MACE-MPA-0 (machine-learned potential) gives Mo5WIr4Ni2 (Cm) a unit cell volume (24 atoms) of 344.6 Å³. MS2 predicts that HfNbS (P4/nmm) has a unit cell volume (Z = 2) of 107.0 Å³. PBE0 gives Ba3Bi2TeO9 (P-3c1) a unit-cell volume (30 atoms) of 492.9 Å³. LDA gives magnesium metagermanate (P4mm) a unit-cell volume of 55.21 Å³ and a number of formula units Z of 1. r2SCAN predicts that K3MgPu2O9 (P-3m1) has a conventional cell volume of 212.4 Å³ and a number of atoms in the cell of 15. r²SCAN+rVV10 predicts that LaCrCl5F (I4mm) has a unit cell volume (Z = 2) of 479.2 Å³ and a volume per atom of 29.95 Å³. r2SCAN gives BaAu2BiSb (P21/m) a volume of the conventional unit cell (Z = 2) of 277.5 Å³. BEEF-vdW gives Y2ZrP3 (I4/mmm) a cell volume V of 253.6 Å³ and a number of formula units Z of 2. PBEsol predicts that Li3Sc(BO3)2 (P-1) has a unit cell volume of 111.8 Å³, a number of atoms in the cell of 12 and a volume per atom of 9.320 Å³. PBEsol gives Cs2ThI2Br4 (I4/mmm) a unit-cell volume (Z = 2) of 745.5 Å³. r2SCAN gives LaRhC2 (Amm2) a conventional cell volume of 120.5 Å³ and a number of formula units Z of 2. r2SCAN gives Pr(OH)3 (P63/m) a unit-cell volume of 137.3 Å³ and a number of formula units Z of 2. PBE gives SnRu2TeS2 (Pc) a conventional cell volume of 228.5 Å³ and a number of formula units Z of 2. PET-OMat-S (machine-learned potential) gives ZrVCo (Imma) a volume of the unit cell (12 atoms) of 181.2 Å³ and a volume per atom of 15.10 Å³. rVV10 gives NbSeS (C2/m) a unit cell volume (Z = 8) of 511.6 Å³. MACE-MPA-0 (machine-learned potential) predicts that AgCdAsO4 (I-4) has a unit cell volume of 242.1 Å³ and a number of formula units Z of 2. PBE gives strontium gallium tantalate (I4/m) a conventional cell volume (Z = 2) of 253.2 Å³ and a volume per atom of 12.66 Å³. r2SCAN predicts that metacinnabar (mercury(II) sulfide) has a conventional cell volume of 208.2 Å³, a number of atoms in the cell of 8 and a volume per atom of 26.02 Å³. MACE-MPA-0 (machine-learned potential) predicts that aluminium arsenide has a volume of the unit cell of 187.0 Å³, a number of atoms in the cell of 8 and a volume per atom of 23.37 Å³. r2SCAN gives NaCaPt2P2 (Pmc21) a cell volume V (12 atoms) of 235.3 Å³ and a volume per atom of 19.61 Å³. r²SCAN+rVV10 gives CsScCl2F2 (P4/mmm) a unit cell volume of 144.5 Å³ and a number of formula units Z of 1. r²SCAN-L predicts that D88 Zr5Si3 has a unit cell volume (16 atoms) of 307.7 Å³. r2SCAN gives NaMn2SbTe (P4mm) a unit-cell volume (Z = 1) of 146.5 Å³. PBE+U gives Eu2CdB6O12 (R-3) a volume of the unit cell (hexagonal axes, Z = 3) of 755.4 Å³.